Calculated properties

Formula  Functional  Remark  Schottky barrier Φ_n [eV]  Schottky barrier Φ_p [eV]
Fm-3m Au(100) on Cmce BaSiN2(010), fit 2  r2SCAN+rVV10 with HSE06 band edges  this method failed a lab check: a barrier's change between two metals on one substrate  3.70  0.433
TiSb₂(101) contact to Cu₂ZnSnS₄(100)  r2SCAN+rVV10 with HSE06 band edges  this method failed a lab check: a barrier's change between two metals on one substrate  0.553  0.777
cubic TaN(100) contact to As₂S₃(010)  r2SCAN+rVV10 with HSE06 band edges  this method failed a lab check: a barrier's change between two metals on one substrate  1.56  1.15
ZrGe2 on Ge(001)  r2SCAN with HSE06 band edges  -  0.485  0.167
Ti₂C(100) contact to AlSb(100)  r2SCAN+rVV10 with HSE06 band edges  this method failed a lab check: a barrier's change between two metals on one substrate  0.808  0.746
La on InP(001)  r2SCAN with HSE06 band edges  this method failed a lab check: a barrier's change between two contacts on one III–V crystal; this method failed a lab check: a barrier's change between two nitrides or other such compounds on Si or Ge  -0.06  1.39
Mg5Ga2 on 6H-SiC(0001)  r2SCAN with HSE06 band edges  this method failed its lab check  0.89  2.02
SrRuO₃(100) contact to SiGe(110)  r2SCAN+rVV10 with HSE06 band edges  this method failed a lab check: a barrier's change between two metals on one substrate  0.842  0.166